Computed values

Within PBEsol, ScPb3S4 [Pm-3m] is found to have a calculated band gap of 0.00 eV. Within r²SCAN, CCr$_2$Si$_2$Y [P4/mmm] is found to have a calculated band gap of 0.00 eV. Within HSE06, In$_4$N$_3$Sb [P$\bar{4}$3m] is found to have a calculated band gap of 0.00 eV. As$_2$CuSc [P4/nmm] was studied in LDA, where its calculated band gap equals 0.00 eV. Li8ZrO6 [R-3] was studied in r²SCAN, where its calculated band gap equals 5.56 eV. ditantalum boride [P$\bar{3}$m1] (constrained to the Ta$_2$C lattice) was studied in r²SCAN, where its calculated band gap equals 0.00 eV. Measurements on unstrained Ta2B (C16 (Al2Cu type), I4/mcm) find a band gap of 0 eV (a metal, no gap). Within PW91, Sr2HgN2 [I4/mmm] is found to have a calculated band gap of 0.27 eV. FeLi$_5$N$_2$ [Immm] was studied in r²SCAN, where its calculated band gap equals 0.15 eV. F$_8$GePb$_2$ [C2/m] was studied in HSE06, where its calculated band gap equals 6.00 eV. Within HSE06, potassium metaphosphate [P2$_1$/c] is found to have a calculated band gap of 7.30 eV. FNa$_2$O$_2$Sc [P$\bar{3}$m1] was studied in BEEF-vdW, where its calculated band gap equals 4.15 eV. bcc potassium (pressure: 1 GPa) was studied in LDA, where its calculated band gap equals 0.00 eV. Experimentally, K (bcc, Im-3m) at ambient pressure has a band gap of 0 eV (a metal, no gap).